Computed values

## Al1 B2 O6 Sc1 [R-3, rhombohedral]
r²SCAN with independent particles and HSE06's gap, at 589 nm results
refractive-index anisotropy Δn at 589 nm (when below the direct energy gap): 0.053
index of refraction at λ = 589 nm (if hν is below the direct bandgap): 1.79